* BiBrCdO2 (P21/m): MACE-MPA-0+D3(BJ) (machine-learned potential) volume of the unit cell (Z = 2) 200.7 Å³, volume per atom 20.07 Å³
* Hf2RhSb3Ti3 (P63/mcm): PBEsol cell volume (18 atoms) 333.4 Å³
* SrCaTi2O6 (I-42m): PBEsol cell volume 228.3 Å³, number of formula units Z 2, volume per atom 11.42 Å³
* As3C14Cs2 (P-1): r²SCAN+rVV10 conventional cell volume (Z = 4) 1525 Å³, volume per atom 20.06 Å³